Q: What does r2SCAN give for orthorhombic Pt₂GaCrO₈ (space group Cmmm)?
A: The real part of the dielectric constant at a wavelength of 633 nm is 6.6 and the dielectric loss factor ε″ at 633 nm wavelength is 2.4.

Q: What does MACE-MPA-0 (machine-learned potential) give for rhombohedral Na₂Li₂SrP₂ (space group R3̄m) (remark: without LO-TO splitting)?
A: The maximum zone-center phonon frequency (no LO-TO splitting) is 352 cm⁻¹.

Q: What does r2SCAN give for a (0001) slab of hexagonal RhNi₃ (space group P6₃/mmc) (6.1 Å thick layer)?
A: The N(E) within ~0.2 eV of EF is 1.273 states/eV per atom, the DOS spin polarization near EF is -67.32 % and the largest single-site spin moment (m_max) is 1.010 Bohr magnetons.

Task: estimate the optB88-vdW result for Lu3FeSb (space group Pm-3m).
Answer: min. optical phonon freq. at Γ (imag. as negative) 44.75 cm⁻¹

Q: What does HSE06 give for hexagonal Ni₃Si (space group P6₃/mmc)?
A: The atomic volume is 10.4 Å^3/atom.

Task: estimate the r2SCAN+U result for CaWF6 (space group R-3).
Answer: magnetization 0.18 T

Task: estimate the r2SCAN+rVV10 result for monoclinic Co₂RuTa₄Se₁₂ (space group C2/m).
Answer: current spin polarisation P -5 %

Task: estimate the r2SCAN result for tetragonal Sc₃AuO (space group P4/mbm).
Answer: distance between the nearest scandium and oxygen atoms 2.19 angstrom and distance between the nearest scandium and gold atoms 2.88 angstrom

Q: What does r2SCAN+rVV10 give for rhombohedral SrZrBi₂ (space group R3̄m)?
A: The strontium 4d density of states at the Fermi energy per eV per strontium atom is 0.14, the zirconium 4d density of states at the Fermi energy per eV per zirconium atom is 0.40, the bismuth 6s density of states at the Fermi energy per eV per bismuth atom is 0.002 and the bismuth 6p density of states at the Fermi energy per eV per bismuth atom is 0.13.

Q: What does r2SCAN give for monoclinic Au₅Zn₂ (space group C2/c)?
A: The R at λ = 450 nm is 58 %, the R at λ = 550 nm is 81 %, the R at λ = 633 nm is 86 % and the R at λ = 650 nm is 86 %.

Q: What does HSE06 give for orthorhombic Mo₂NiCuAl₄ (space group Amm2)?
A: The heat of formation is -0.24 eV atom⁻¹.

Task: estimate the LDA result for orthorhombic HfZr₂N (space group Cmc2₁).
Answer: incompressibility 148 GPa

Q: What does EAM (force field) give for orthorhombic Ni₅Cu₂Au₂ (space group Immm) (+2% isotropic strain within the (001) plane)?
A: The E_strain is 5.925 meV per atom and the avg. in-plane stress (+ = tension) is 3.674 GPa.

Task: estimate the LDA result for Fe9Co2Pd (space group P4/mmm).
Answer: heat of formation 0.07 eV atom⁻¹

Task: estimate the r2SCAN result for tetragonal Mg₅Hf (space group P4/mmm).
Answer: elastic constant C11 102 GPa, elastic constant C12 11.2 GPa, elastic constant C13 39.8 GPa, elastic constant C33 60.2 GPa, elastic constant C44 59.1 GPa and elastic constant C66 20.0 GPa

Q: What does r2SCAN+rVV10 give for a MnPt (101)/monoclinic MoO₂ (010) stack?
A: The work of separation is 1.54 J m-2, the minimum distance across the interface d_min is 1.94 angstrom and the contact potential is -1.17 eV.